DFT results

PrHg (100) (Pm-3m)/NiO (100) (Fm-3m) stack by r²SCAN+rVV10 (remark: this method failed a lab check: work of separation) → work of separation 2.63 J/m²
NiSb (10-11) (P63/mmc)/Pt (100) (Fm-3m) stack by r²SCAN+rVV10 → work of separation 3.96 J/m², shortest distance across the interface 2.51 Å, Φ(film) − Φ(substrate) -1.43 eV
ZrO2 (101) (P42/nmc)/Cu2MgSiS4 (010) (Pmn21) stack by r²SCAN+rVV10 → work of separation 0.871 J/m², shortest distance across the interface 2.03 Å, interface dipole -0.757 eV
P-3m1 La2O3(0001) on C2/m In2Ge2O7(110) by r²SCAN+rVV10 → work of separation 1.52 J/m², shortest distance across the interface 2.08 Å, interface dipole -0.98 eV